Computed values

Sr2Pd2Ga3 [C2/m]
functional: r²SCAN
energy above the ground-state hull: 40 meV atom⁻¹
atomisation energy per atom: 3.57 eV per atom
electronic DOS g(EF): 0.39 per eV per atom
bare Sommerfeld coefficient: 6.51 mJ/(mol K²)
theoretical density: 6.42 g cm⁻³

Sr2CuO2Br2 [I4/mmm]
functional: r²SCAN+rVV10
S_vib at 50 K: 22.4 J/(mol K)
S_vib at 100 K: 74.2 J/(mol K)
S_vib at 200 K: 160.3 J/(mol K)
S_vib at 298 K: 220.5 J/(mol K)
S_vib at 600 K: 336.7 J/(mol K)
S_vib at 1000 K: 424.2 J/(mol K)

Zr2Cu2In [P42/mnm]
functional: r²SCAN
CV,m at 50 K: 38.0 J/(mol K)
CV,m at 100 K: 85.5 J/(mol K)
CV,m at 200 K: 112.5 J/(mol K)
CV,m at 298 K: 119.0 J/(mol K)
CV,m at 600 K: 123.5 J/(mol K)
CV,m at 1000 K: 124.0 J/(mol K)

Cu5GaGe [Cmcm]
functional: r²SCAN
energy above the ground-state hull: 82 meV atom⁻¹
atomisation energy per atom: 3.72 eV per atom
electronic DOS g(EF): 0.28 per eV per atom
bare Sommerfeld coefficient: 4.62 mJ/(mol K²)
theoretical density: 8.33 g cm⁻³

Hf4Fe2AsP [Pm]
functional: r²SCAN
energy above the ground-state hull: 123 meV atom⁻¹
atomisation energy per atom: 5.82 eV per atom
electronic DOS g(EF): 0.40 per eV per atom
bare Sommerfeld coefficient: 7.52 mJ/(mol K²)
theoretical density: 11.38 g cm⁻³
DFT+SOC formation energy: -0.689 eV per atom

ZnC4N2S4O8F12 [P21/c]
functional: r²SCAN+rVV10
CV,m at 50 K: 127 J/(mol K)
CV,m at 100 K: 236 J/(mol K)
CV,m at 200 K: 381 J/(mol K)
CV,m at 298 K: 480 J/(mol K)
CV,m at 600 K: 645 J/(mol K)
CV,m at 1000 K: 719 J/(mol K)

Ca2SnPtO6 [C2/m]
functional: PET-OMAD-S (machine-learned potential)
average linear CTE at 300 K: 9.119 ppm/°C
mode-averaged Grüneisen parameter at T = 300 K: 1.412
heat capacity Cp at 300 K: 197.7 J/(mol K)
standard entropy at 298.15 K: 191.4 J/(mol K)

Fe4CoAl5 [P4/mmm]
functional: r²SCAN
energy above the ground-state hull: 15 meV atom⁻¹
atomisation energy per atom: 4.42 eV per atom
electronic DOS g(EF): 0.22 per eV per atom
bare Sommerfeld coefficient: 5.2 mJ/(mol K²)
theoretical density: 5.63 g cm⁻³

Ti5RuFe4 [P4/mmm]
functional: PBEsol+DMFT
Sommerfeld coefficient γ: 9.38 mJ/(mol K²)

PtCo4Ni3 [Pmm2]
functional: PBEsol+DMFT
Sommerfeld coefficient γ: 146.80 mJ/(mol K²)

VP4 [C2/m]
functional: r²SCAN
energy above the ground-state hull: 50 meV atom⁻¹
atomisation energy per atom: 4.04 eV per atom
electronic DOS g(EF): 0.35 per eV per atom
bare Sommerfeld coefficient: 4.15 mJ/(mol K²)
theoretical density: 3.63 g cm⁻³

Mn2Ga2Ge [C2/m]
functional: r²SCAN
energy above the ground-state hull: 97 meV atom⁻¹
atomisation energy per atom: 3.29 eV per atom
electronic DOS g(EF): 0.34 per eV per atom
bare Sommerfeld coefficient: 4.00 mJ/(mol K²)
theoretical density: 6.81 g cm⁻³

Al2SiTe [I-42d]
functional: r²SCAN, harmonic, at constant volume
isochoric heat capacity at 298 K from r2SCAN harmonic lattice dynamics: 88.0 J/(mol K)

Ba3Al2Si4 [C2/m]
functional: r²SCAN
energy above the ground-state hull: 13 meV atom⁻¹
atomisation energy per atom: 4.00 eV per atom
electronic DOS g(EF): 0.40 per eV per atom
bare Sommerfeld coefficient: 8.46 mJ/(mol K²)
theoretical density: 3.98 g cm⁻³

bulk AuAl2
functional: r²SCAN
relative formation volume: 9.94 %
ΔHf: -139.92 kJ/mol
decomposition energy (compound minus competing phases): -61.83 kJ/mol

RuCo2Ag [P3m1]
functional: PBEsol+DMFT
Sommerfeld coefficient γ: 66.08 mJ/(mol K²)

VWIn [P3m1]
functional: PBEsol+DMFT
Sommerfeld coefficient γ: 2.388 mJ/(mol K²)

ScNi2Ga7 [I4/mmm]
functional: PBEsol+DMFT
Sommerfeld coefficient γ: 7.29 mJ/(mol K²)

PtAu2Zn8 [C2/m]
functional: r²SCAN
energy above the ground-state hull: 32 meV atom⁻¹
atomisation energy per atom: 2.46 eV per atom
electronic DOS g(EF): 0.28 per eV per atom
bare Sommerfeld coefficient: 7.4 mJ/(mol K²)
theoretical density: 10.86 g cm⁻³
DFT+SOC formation energy: -0.250 eV per atom

BaMg5In2 [Immm]
functional: r²SCAN
energy above the ground-state hull: 12 meV atom⁻¹
atomisation energy per atom: 2.17 eV per atom
electronic DOS g(EF): 0.36 per eV per atom
bare Sommerfeld coefficient: 6.88 mJ/(mol K²)
theoretical density: 3.65 g cm⁻³

LaHf2Ni9 [R-3m]
functional: r²SCAN
energy above the ground-state hull: 54 meV atom⁻¹
atomisation energy per atom: 5.25 eV per atom
electronic DOS g(EF): 0.75 per eV per atom
bare Sommerfeld coefficient: 21.1 mJ/(mol K²)
theoretical density: 10.44 g cm⁻³
DFT+SOC formation energy: -0.370 eV per atom

ScNbMn4 [R3m]
functional: r²SCAN
atomisation energy per atom: 3.93 eV per atom
electronic DOS g(EF): 0.75 per eV per atom
bare Sommerfeld coefficient: 10.62 mJ/(mol K²)
theoretical density: 6.33 g cm⁻³

amorphous Bi50La50 oxide
functional: r²SCAN+rVV10
remark: a learned potential made the glass
lattice vibrational entropy at 300 K: 3.46 k_B per atom
ZPVE: 47.4 meV atom⁻¹

LiBaPd2Ge2 [P-3m1]
functional: r²SCAN
energy above the ground-state hull: 0.0 meV atom⁻¹
atomisation energy per atom: 3.97 eV per atom
electronic DOS g(EF): 0.42 per eV per atom
bare Sommerfeld coefficient: 6.00 mJ/(mol K²)
theoretical density: 6.71 g cm⁻³